First-principles data

In6BiSb2Se3 (C2/m) / HSE / cell volume (Z = 2) 643.7 Å³
AuCs2I (R3m) / SCAN+rVV10 / volume of the unit cell (hexagonal axes, Z = 3) 612.2 Å³